According to HSE06, S substituting for Ge or Si at the Ti$_5$Si$_3$(0001)/Si$_{0.5}$Ge$_{0.5}$(111) interface (1.88·10¹⁴ at./cm²) (remark: another sort of site lies lower; the contact is strongly strained; a lone dopant may differ; an idealized interface; the same calculation in r2SCAN failed its lab check) has an energy relative to the main interface site (in place of Ge, in the interior of Si0.5Ge0.5) of 3.45 eV, an energy relative to the main interface site (in place of Ge, in the third atomic layer of Si0.5Ge0.5) of 2.12 eV, an energy relative to the main interface site (in place of Si, in the second atomic layer of Ti5Si3) of 0.00 eV and an energy relative to the main interface site (in place of Si, in the interior of Ti5Si3) of 1.58 eV.